First-principles data

PtCu6In in P-6m2, at 2.5 GPa; BEEF-vdW; calculated bandgap energy 0.0 eV
Sc6Pd2Zn in Immm; r2SCAN meta-GGA; calculated bandgap energy 0.0 eV
B3S3Br3 in P2_1/c; HSE06 hybrid DFT; calculated bandgap energy 4.4 eV
Li2PbZrF8 in I-4; r2SCAN meta-GGA; calculated bandgap energy 5.5 eV
Ag4GeO5 in I4; HSE06 hybrid DFT; calculated bandgap energy 0.6 eV
RuBr4 in P2/m; HSE06 hybrid DFT; calculated bandgap energy 1.5 eV
ordered InTe0.5S0.5 in Pmn2_1, -1.2% strain applied along the [001] axis; AK13 (remark: doubtful); calculated bandgap energy 1.3 eV
C14H20O6 in P-1; HSE06 hybrid DFT; calculated bandgap energy 4.5 eV